With r²SCAN+rVV10, we obtain for GeV₂S₅ in P2₁/m (remark: the magnetic order is undecided) a net moment of 0.00 μB/atom.
With DFT-r2SCAN, we obtain for U2SbTe in P4/mmm a net moment of 0.00 μB/atom.
Calculations on FePuF₆ in P-1 with r²SCAN+U yield a net moment of 0.00 μB/atom.
Calculations on CuB₂S₄O₁₆ in P-1 with DFT-r2SCAN yield a net moment of 0.04 μB/atom.